Compound, Space group, Method, Magnetic moment per atom [Bohr magnetons per atom]
YEuSi4N7, #186, r2SCAN, 0.5
Ni2CoPt6Mg3, #12, rev-vdW-DF2, 0.3